First-principles data

We ran DFT (r2SCAN) on Sr2Pd3AlSn4 (space group P-4m2, No. 115) and found that its reflectance dip wavelength is 510 nm and its dip reflectance is 41 %.
When CaCrAs2O7 (space group P2_1/c, No. 14) is calculated with r2SCAN+U, the ⟨q_Bader⟩(Ca) is 1.68 e, the ⟨q_Bader⟩(Cr) is 1.53 e, the ⟨q_Bader⟩(As) is 2.84 e and the ⟨q_Bader⟩(O) is -1.27 e.
When Ba2GaSe4 (space group P21/m) is calculated with r2SCAN+rVV10, the mean Ba Bader volume is 26.9 Å³, the mean Ga Bader volume is 14.0 Å³ and the mean Se Bader volume is 35.1 Å³.
When Rb2Ag2ZrSeS3 (space group P1) is calculated with hybrid DFT (HSE06), the theoretical minimum direct band gap is 3.30 eV and the theoretical Eg (with SOC) is 2.84 eV.
When Ag3InP2O8 (space group C2/m, No. 12) (under biaxial strain of +3% in the (001) plane, other dimensions fixed) is calculated with hybrid DFT (HSE06), the theoretical smallest valence-to-conduction band gap at the same k-point is 3.196 eV, the hole effective mass (harmonic mean over directions) is 2.472 m_e, the E_strain is 13.48 meV/atom and the direction-averaged in-plane stress σip (positive for tension) is 5.675 GPa.
We ran r2SCAN+U shifted to the HSE06 gap on FrNiVF6 (space group Imma, No. 74) and found that its E_onset (direct absorption, α = 1/μm) is 5.27 eV, its theoretical absorption onset relative to the band gap is 1.56 eV, its E_onset (direct absorption, α = 10/μm) is 7.07 eV, its direct absorption coefficient at 589 nm is 0.00 per μm and its ideal solar cell efficiency η (thickness L = 0.5 μm, direct absorption) is 0.1 %.
We ran DFT (r2SCAN) on Ga8C4S2TeSe (space group Imm2, No. 44) (at the lattice parameters of Sc8C4S2TeSe) and found that its electronic DOS in a window of about ±0.4 eV centered on the Fermi energy is 0.149 states/eV per atom.
When BaMnSb (space group P4/nmm, No. 129) is calculated with DFT (LDA) (remark: not the ground state), the electronic DOS in a window of about ±0.2 eV centered on the Fermi energy is 0.906 states/eV per atom, the DOS spin polarization near EF is -70.37 % and the largest single-site spin moment (m_max) is 3.490 Bohr magnetons.
When As3Se2 (space group R-3m, No. 166) is calculated with r2SCAN+rVV10, the EFG Vzz (Se) is 5.78 ×10²¹ V/m² and the EFG asymmetry (Se) is 0.00.
When Sr2Au3Sn4Ge (space group P-4m2, No. 115) is calculated with DFT (r2SCAN), the volumetric mass density is 8.59 g/cm³.
When Ca2RhPd3Sn4 (space group P-4m2) is calculated with DFT (r2SCAN), the interband imaginary permittivity ε″ at 0.5 eV is 50, the interband imaginary permittivity ε″ at 0.75 eV is 50, the interband imaginary permittivity ε″ at 1 eV is 38, the interband imaginary permittivity ε″ at 1.25 eV is 32, the interband imaginary permittivity ε″ at 1.5 eV is 23 and the interband imaginary permittivity ε″ at 2 eV is 11.
We ran DFT (r2SCAN) on Na3Y2(BO3)3 (space group Amm2) and found that its electron effective mass along c is 0.52 m_e, its electron effective mass along a is 0.53 m_e and its electron effective mass along the b axis is 0.66 m_e.
We ran r2SCAN+rVV10 on amorphous Al57Si36Mg7 oxide (remark: a learned potential made the glass) and found that its constant-volume specific heat (harmonic approximation, 100 K) is 0.248 J/g·K, its constant-volume specific heat (harmonic approximation, 150 K) is 0.415 J/g·K, its constant-volume specific heat (harmonic approximation, 200 K) is 0.558 J/g·K, its constant-volume specific heat (harmonic approximation, 250 K) is 0.677 J/g·K, its constant-volume specific heat (harmonic approximation, 300 K) is 0.774 J/g·K and its constant-volume specific heat (harmonic approximation, 400 K) is 0.913 J/g·K.
When Sr3Pd2P4 (space group C2/m, No. 12) is calculated with DFT (r2SCAN), the phonon cutoff energy is 47 meV.
We ran DD-r2SCANH on Li2HgSnSeTe3 (space group Cm, No. 8) ([010] axis strained uniaxially by +1.6%) and found that its theoretical smallest valence-to-conduction band gap at the same k-point is 1.370 eV.
When thallium pyrovanadate (space group P-3m1, No. 164) is calculated with DFT (r2SCAN), the magnetic moment per atom is 0.00 Bohr magnetons per atom.
We ran DFT (r2SCAN) on beta-LAH and found that its lattice parameter a is 4.565 angstrom.
We ran DFT (r2SCAN) on V5S9 (space group C2, No. 5) (remark: the magnetic order is undecided) and found that its maximum on-site magnetic moment is 1.79 Bohr magnetons, its magnetisation μ0M is 0.28 T, its unsigned degree of spin polarisation at EF is 90 % and its energy of the lowest non-ferromagnetic order relative to the ferromagnetic state is -1 meV per magnetic atom.
We ran DFT (r2SCAN) on Ag3Cd4F12 (space group Im-3) and found that its theoretical band gap Eg of the nonmetallic spin channel is 2.13 eV.
We ran r2SCAN+rVV10 on technetium trichloride (space group C2/m, No. 12) and found that its mean on-site interatomic force constant (IFC) for Tc is 310 N/m and its mean on-site interatomic force constant (IFC) for Cl is 119 N/m.
We ran DFT (r2SCAN) on the 119Sn Mössbauer spectrum of Sr8Sn2Ge (space group C2/m, No. 12) and found that its Sn isomer shift relative to CaSnO3 or SnO2 is 1.88 mm/s.
When AgAlGeTe4 (space group I-4, No. 82) is calculated with r2SCAN+SOC (remark: The undoped crystal's own electrons and holes change the coefficient by 10 μV/K or more up to 10¹⁸ per cm³ at 600 K and up to 10¹⁹ at 900 K, and the second set's often at heavier doping and lower temperature too. Those values hang on the gap, and on giving electrons and holes the same relaxation time. r2SCAN usually makes a gap too narrow. HSE06 gives these bands a gap of 0.88 eV), the number density of carriers of each sign without doping at 300 K is 4.2e+14 per cm³, the number density of carriers of each sign without doping at 600 K is 1.9e+17 per cm³ and the number density of carriers of each sign without doping at 900 K is 2.3e+18 per cm³.
When substitutional Hg on the Zn site (Hg_Zn) in Sr2MnZnO2S2 (space group Cm, No. 8) (sublattice concentration 1/4) is calculated with HISS, the theoretical widest DOS gap near the Fermi level EF is 3.364 eV, the theoretical ε(lowest unoccupied) − ε(highest occupied) is 3.364 eV, the net spin magnetization integrated over the cell is 0.000 Bohr magnetons and the largest single-site spin moment (m_max) is 4.114 Bohr magnetons.
We ran HSE06+SOC on Na2CuAs (space group Cmcm) and found that its S_undoped(600 K) with DOS scattering is -444 μV K⁻¹ and its S_undoped(900 K) with DOS scattering is -396 μV K⁻¹.
We ran PET-MAD-S 1.6+D3(BJ) (machine-learned potential) on Au2BrI (space group P-42_1m, No. 113) and found that its bulk elastic modulus is 20 GPa.
We ran r2SCAN+U on NaPuMoO4(SO4) (space group I-4, No. 82) and found that its E_hull is 0.0 meV/atom and its volumetric mass density is 5.66 g/cm³.
When Al hopping between interstitial positions in wurtzite gallium(III) nitride (singly positive) is calculated with DFT (r2SCAN), the migration barrier within the (0 0 1) plane is 1.52 eV and the upper bound on the 3D migration barrier is 1.82 eV.
When K2PbUBr8 (space group P2/m, No. 10) is calculated with r2SCAN+U, the E_hull is 64 meV/atom and the volumetric mass density is 4.05 g/cm³.
We ran r2SCAN with HSE06 band edges on substitutional vanadium on the Si site in 3C-silicon carbide (remark: further charges may be stable) and found that its full width at half maximum of the emission band at 300 K for hole capture at charge 0 is 0.39 eV.
We ran DFT (r2SCAN) on Ba2Cu3ZnF14 (space group C2/c, No. 15) and found that its elastic tensor component C44 is 21.3 GPa, its elastic tensor component C55 is 28.8 GPa, its elastic tensor component C66 is 19.1 GPa, its elastic tensor component C15 is -3.4 GPa, its elastic tensor component C25 is -2.6 GPa and its elastic tensor component C35 is 4.8 GPa.
When Ba on the Li site (Ba_Li) in LiBaAs (space group P-6m2, No. 187) is calculated with hybrid DFT (HSE06), the (1+/0) thermodynamic transition level above the valence band edge is 1.22 eV and the (1+/0) thermodynamic transition level below the conduction band edge is 0.00 eV.
We ran DFT (r2SCAN) on the (100) surface of Al2SiO4F2 (space group Pnma) (ending in half a plane of O2F4 over 2 Al) and found that its height of occupied surface states above the valence-band maximum (VBM) is 1.06 eV, its energy of the lowest unoccupied surface state below the CBM is 0.40 eV and its isotropic part of the surface stress tensor (positive for tension) is 0.0 N/m.